r²SCAN+SOC predicts that mobile electrons in LiO3Ta in P-1, triclinic (remark: The electrons are so heavy that they may hop rather than move in bands, which the calculation assumes) has a Seebeck coefficient at 300 K (doping 1e+18 per cm³) of -788 μV/K, a Seebeck coefficient at 300 K (doping 1e+19 per cm³) of -590 μV/K, a Seebeck coefficient at 300 K (doping 1e+20 per cm³) of -392 μV/K and a Seebeck coefficient at 300 K (doping 1e+21 per cm³) of -196 μV/K.
r²SCAN+U+rVV10 gives Cl6MnNaRb3 in R-3m, rhombohedral an energy above hull of 61 meV/atom and a density of 2.67 g/cm³.
DFT-r2SCAN predicts that Ca2PtY in Amm2, orthorhombic has a volume of 32.3 Å³ per atom.
DFT-r2SCAN predicts that Sr4Mg3Rh2 in C2/m has a plasma frequency of 3.00 eV, a rms Fermi velocity of 4.05 ×10⁵ m/s, a resistivity times mean free path of 23.7 ×10⁻¹⁶ Ω m², a lowest plasma frequency of 2.44 eV, a highest plasma frequency of 3.25 eV and a resistivity times mean free path along best axis of 20.0 ×10⁻¹⁶ Ω m².
DFT-HSE06 predicts that In2Al6AsPSb6 in Cm (-4.5% biaxial strain in the (001) plane, other dimensions held) has a calculated band gap of 0.66 eV.
r²SCAN with HSE06 band edges predicts that the Ru2Si/Si (001) metal-semiconductor junction, with segregated C (remark: this method failed its lab check) has an electron barrier of 0.83 eV and a hole barrier of 0.29 eV.
DFT-r2SCAN predicts that Li3RuO4 in P2/c has a field gradient Vzz (Ru) of 1.35 ×10²¹ V/m², a field gradient's asymmetry (Ru) of 0.45, a quadrupole coupling size (Ru) of 15.0 MHz and a highest NQR line (Ru) of 4.35 MHz.
r²SCAN+rVV10 predicts that BaCsF3 in R3c, rhombohedral has a formation energy of -3.63 eV per atom.
DFT-r2SCAN gives AgRu5Y6 in Immm, orthorhombic an interband ε2 (3 eV) of 10 and an interband ε2 (5 eV) of 8.6.
DFT-HSE06 predicts that a nearest-neighbor Lu_Hf–Lu_Hf pair in baddeleyite-type HfO2 has a net spin moment (charge -2) of 0 μB.
DFT-HSE06 gives AcMnOTe2 in C2/m, monoclinic a calculated band gap of 0.00 eV.
r²SCAN+U shifted to the HSE06 gap predicts that Ba3Fe2O21Ta6 in C2/c, monoclinic has a refractive index at long wavelengths of 2.08, an electronic permittivity of 4.34, a refractive index at 589 nm of 2.14, a birefringence at long wavelengths of 0.019, a birefringence at 589 nm of 0.018 and a Abbe number of 26.
DFT-r2SCAN gives Na3BiMg2O6 in C2/m a mean on site force constant (Na) of 69 N/m, a mean on site force constant (Bi) of 513 N/m, a mean on site force constant (Mg) of 155 N/m and a mean on site force constant (O) of 168 N/m.
DFT-r2SCAN gives CuPt-ordered Ga2AsSb in R3m (-1.5% biaxial strain in the (0001) plane) a volume of 25.2 Å³ per atom.
r²SCAN+rVV10 shifted to the HSE06 gap gives Na2MnThSe4 in P2/m a refractive index at 589 nm (nearly perpendicular to the ab plane) of 2.47, a refractive index at 589 nm (along b) of 2.68 and a refractive index at 589 nm (at 3° from a) of 2.71.
DFT-r2SCAN gives AgBa3Ga2 in Cmmm, orthorhombic a width of hyperbolic range of 0.00 eV and a mean interband ε2 from 800 to 2500 nm of 33.